Computed values

formula & space group & functional & result \\
\hline
PdReCl6 & C2/m & r²SCAN+rVV10 shifted to the HSE06 gap & 589 nm refractive index along an indicatrix axis inclined at 10° to b 2.06; principal refractive index at 589 nm (22° from a) 2.23; refractive index n for 589 nm light polarised at 12° to the c axis 2.56 \\
In2Ga3P3S3 & Pmm2 & r²SCAN shifted to the HSE06 gap & index of refraction for a-polarized light (589 nm) 2.84; refractive index nb at 589 nm 2.85; refractive index along the c axis at 589 nm 2.85 \\
Cs3KAu2H6 & P-3m1 & r²SCAN+rVV10 shifted to the HSE06 gap & no(589 nm) 2.04; refractive index along the c axis at 589 nm 1.92 \\
Al5P3S3 & Pmm2 & r²SCAN shifted to the HSE06 gap & index of refraction for a-polarized light (589 nm) 2.52; refractive index nb at 589 nm 2.52; refractive index along the c axis at 589 nm 2.53 \\
BaNpTcO6 & P312 & r²SCAN shifted to the HSE06 gap & no(589 nm) 2.57; refractive index along the c axis at 589 nm 2.04 \\
C3H14FInN2O6P2 & P-1 & r²SCAN+rVV10 shifted to the HSE06 gap & 589 nm refractive index along an indicatrix axis inclined at 41° to b 1.59; 589 nm refractive index along an indicatrix axis inclined at 50° to b 1.60; refractive index n for 589 nm light polarised at 40° to the c axis 1.61 \\
Sc2IBr2 & C2/m & r²SCAN+rVV10 shifted to the HSE06 gap & refractive index n for 589 nm light polarised at 40° to the c axis 1.73; principal refractive index at 589 nm (20° from a) 1.87; refractive index nb at 589 nm 2.09 \\
Tb2TeSe2 & Immm & r²SCAN+rVV10 shifted to the HSE06 gap & index of refraction for a-polarized light (589 nm) 3.12; refractive index nb at 589 nm 2.78; refractive index along the c axis at 589 nm 2.97 \\
Al7S10 & R32 & r²SCAN shifted to the HSE06 gap & no(589 nm) 2.20; refractive index along the c axis at 589 nm 2.21 \\
Cs2MnVS4 & Fddd & r²SCAN+rVV10 shifted to the HSE06 gap & index of refraction for a-polarized light (589 nm) 3.00; refractive index nb at 589 nm 2.10; refractive index along the c axis at 589 nm 2.08 \\
Ba3Sr(C2O4)4 & P1 & r²SCAN shifted to the HSE06 gap & refractive index n for 589 nm light polarised nearly perpendicular to (010) 1.49; principal refractive index at 589 nm (31° from a) 1.66; refractive index n for 589 nm light polarised at 31° to the c axis 1.76 \\
FrAg2CuSe2 & C2/m & r²SCAN+rVV10 shifted to the HSE06 gap & refractive index n for 589 nm light polarised normal to (001) 2.29; refractive index nb at 589 nm 2.46; index of refraction for a-polarized light (589 nm) 2.51 \\